Computed values

## tetragonal AgCsS in P4/nmm, #129
revTPSS results
enthalpy of formation: -0.6 eV atom⁻¹